| compound | symmetry | case | method | remark | result | experimental value |
|---|---|---|---|---|---|---|
| Sc2ZrFe4Si4 | Immm | - | r2SCAN | - | energy above the convex hull 37 meV/atom; crystal binding energy relative to isolated atoms 5.22 eV/atom; total density of states (TDOS) at E_F 0.49 per eV per atom; bare Sommerfeld coefficient 12.6 mJ/(mol K²); ρ_calc 5.28 g/cm^3 | - |
| Mn2YSr3O8 | Amm2 | - | r2SCAN+U | - | energy above the convex hull 26 meV/atom; total density of states (TDOS) at E_F 0.05 per eV per atom; bare Sommerfeld coefficient 1.7 mJ/(mol K²); ρ_calc 5.45 g/cm^3 | - |
| Ti4Sb2AsP | P-3m1 | - | r2SCAN | - | energy above the convex hull 3 meV/atom; crystal binding energy relative to isolated atoms 4.69 eV/atom; total density of states (TDOS) at E_F 0.36 per eV per atom; bare Sommerfeld coefficient 6.88 mJ/(mol K²); ρ_calc 6.05 g/cm^3; heat of formation with spin-orbit effects included -0.930 eV/atom | - |
| CuLa4N2 | Cmcm | - | r2SCAN | - | energy above the convex hull 86 meV/atom; crystal binding energy relative to isolated atoms 5.03 eV/atom; total density of states (TDOS) at E_F 0.61 per eV per atom; bare Sommerfeld coefficient 10.15 mJ/(mol K²); ρ_calc 6.66 g/cm^3 | - |
| ScCuSi | P63/mmc | - | r2SCAN | - | energy above the convex hull 40 meV/atom; crystal binding energy relative to isolated atoms 4.85 eV/atom; total density of states (TDOS) at E_F 0.39 per eV per atom; bare Sommerfeld coefficient 2.79 mJ/(mol K²); ρ_calc 4.76 g/cm^3 | ScCuSi (TiNiSi type, Pnma): density = 4.81 g/cm³ (X-ray density, X-ray diffraction) |
| Pt8Y2P | Amm2 | - | r2SCAN | - | energy above the convex hull 0.0 meV/atom; crystal binding energy relative to isolated atoms 6.14 eV/atom; total density of states (TDOS) at E_F 0.38 per eV per atom; bare Sommerfeld coefficient 9.8 mJ/(mol K²); ρ_calc 14.94 g/cm^3; heat of formation with spin-orbit effects included -0.917 eV/atom | - |
| amorphous In-Si-Ga-Sn-O (cation ratio In:Si:Ga:Sn = 41:24:22:13) | - | - | r2SCAN+rVV10 | a learned potential made the glass | vibrational contribution to the entropy at 300 K 2.33 k_B per atom; vibrational zero-point energy 75.3 meV/atom | - |
| Sr2Ir3AgGe4 | P-4m2 | - | r2SCAN | - | energy above the convex hull 113 meV/atom; crystal binding energy relative to isolated atoms 4.86 eV/atom; total density of states (TDOS) at E_F 0.57 per eV per atom; bare Sommerfeld coefficient 13.5 mJ/(mol K²); ρ_calc 9.83 g/cm^3; heat of formation with spin-orbit effects included -0.515 eV/atom | - |
| Ni2PtTe3Se3 | R3 | - | PBEsol+DMFT | - | electronic specific-heat coefficient γ 9.630 mJ/(mol K²) | - |
| V3Sn | Pm-3n | - | r2SCAN | - | 50 K vibrational entropy 6.8 J/(mol K); 100 K vibrational entropy 30.4 J/(mol K); 200 K vibrational entropy 79.2 J/(mol K); 298 K vibrational entropy 114.4 J/(mol K); 600 K vibrational entropy 181.6 J/(mol K); 1000 K vibrational entropy 231.6 J/(mol K) | standard entropy = 124.7 J/(mol K) (cubic, 298 K) |
| FeB | Cmcm | +1.5% uniaxial strain along [010] | PBEsol+DMFT | - | electronic specific-heat coefficient γ 23.70 mJ/(mol K²) | unstrained FeB (Pnma): Sommerfeld coefficient = 10.33 mJ/(mol K²) |
| In2V4CN | P-3m1 | (10-10) facet, 5.2 Å film | PBEsol+DMFT | - | electronic specific-heat coefficient γ 46.144 mJ/(mol K²) | - |
| Fe2NbZrP2 | Pmn2_1 | - | PBEsol+DMFT | - | electronic specific-heat coefficient γ 9.540 mJ/(mol K²) | - |
| ZnRh4Zr2Sc | R-3m | - | r2SCAN | - | energy above the convex hull 24 meV/atom; crystal binding energy relative to isolated atoms 5.72 eV/atom; total density of states (TDOS) at E_F 0.60 per eV per atom; bare Sommerfeld coefficient 11.36 mJ/(mol K²); ρ_calc 8.99 g/cm^3 | - |
| RhTa | Cmcm | - | PBEsol+DMFT | - | electronic specific-heat coefficient γ 3.404 mJ/(mol K²) | - |
| Zn23Zr6B | Fm-3m | - | r2SCAN | - | energy above the convex hull 0.0 meV/atom; crystal binding energy relative to isolated atoms 2.82 eV/atom; total density of states (TDOS) at E_F 0.33 per eV per atom; bare Sommerfeld coefficient 23.1 mJ/(mol K²); ρ_calc 7.57 g/cm^3 | - |
| Pt2AuS4 | P2/m | - | r2SCAN | - | 50 K vibrational entropy 32.2 J/(mol K); 100 K vibrational entropy 75.6 J/(mol K); 200 K vibrational entropy 154.0 J/(mol K); 298 K vibrational entropy 213.5 J/(mol K); 600 K vibrational entropy 327.6 J/(mol K); 1000 K vibrational entropy 415.1 J/(mol K) | - |
| Ti4Mn4Al | R-3 | double counting: fixed, bands: pbesol, kelvin: 600 | PBEsol+DMFT at 600 K with a fixed double counting | - | DMFT magnetic-ion character of the band-edge states (lesser of the two edge values, 0 if there is no gap or a broad band defines it) 0.00 %; electronic heat capacity coefficient by DMFT 80.1 mJ/(mol K²) | - |
| GaCu6Y2 | P-3m1 | - | r2SCAN | - | energy above the convex hull 70 meV/atom; crystal binding energy relative to isolated atoms 4.08 eV/atom; total density of states (TDOS) at E_F 0.42 per eV per atom; bare Sommerfeld coefficient 8.91 mJ/(mol K²); ρ_calc 7.35 g/cm^3 | - |
| Ga5CuO8 | F-43m | - | r2SCAN | - | 50 K vibrational entropy 17 J/(mol K); 100 K vibrational entropy 62 J/(mol K); 200 K vibrational entropy 165 J/(mol K); 298 K vibrational entropy 260 J/(mol K); 600 K vibrational entropy 470 J/(mol K); 1000 K vibrational entropy 641 J/(mol K) | - |
| InMg2Si | P2_1/m | - | r2SCAN | - | energy above the convex hull 133 meV/atom; crystal binding energy relative to isolated atoms 2.64 eV/atom; total density of states (TDOS) at E_F 0.26 per eV per atom; bare Sommerfeld coefficient 2.48 mJ/(mol K²); ρ_calc 3.78 g/cm^3 | - |
| Co2Ag2Cu3 | C2/m | (001) surface, 11.8 Å film | PBEsol+DMFT | - | electronic specific-heat coefficient γ 144.55 mJ/(mol K²) | - |
| Al6CoFe3 | P4/mmm | double counting: fixed, bands: pbesol, kelvin: 600 | PBEsol+DMFT at 600 K with a fixed double counting | - | DMFT magnetic-ion character of the band-edge states (lesser of the two edge values, 0 if there is no gap or a broad band defines it) 0.00 %; electronic heat capacity coefficient by DMFT 35 mJ/(mol K²) | - |
| Ag2PdY3 | P4/mmm | - | PBEsol+DMFT | - | electronic specific-heat coefficient γ 10.944 mJ/(mol K²) | - |